Crystal; Space group; Method; Result
Lu6Zn23; Fm-3m, #225; DFT (r2SCAN); "unscreened Drude plasma frequency ħω_p 3.40 eV; lowest volume plasmon energy Ep 13.44 eV; localised surface plasmon Q factor (−ε1/ε2) for 633 nm light 0.24; solar absorptivity of the opaque material 36 %; T_lum (film thickness 10 nm) 17 %; absorptive part ε2 of the interband dielectric function averaged from 800 to 2500 nm 49"
Na2Ag2MnCl6; C2/m, #12; r2SCAN+U+rVV10 shifted to the HSE06 gap; "index of refraction at 11° to the a-axis for a wavelength of 589 nm 1.83; RI at 589 nm (along b) 1.85; n at 589 nm along the indicatrix axis 31° from the crystallographic c axis 1.85"
AlC4N2H4Br3; C2/c, #15; r2SCAN+rVV10; "√⟨u_a²⟩ of Br at 298 K 0.179 Å; Br rms displacement from equilibrium along b, ⟨u_b²⟩^(1/2), at 298 K 0.175 Å; rms thermal displacement of Br atoms parallel to c at 298 K 0.167 Å"
Ca2Zn2Ge; C2/m, #12; DFT (r2SCAN); ρλ figure of merit along the worst transport axis 64.6 ×10⁻¹⁶ Ω m²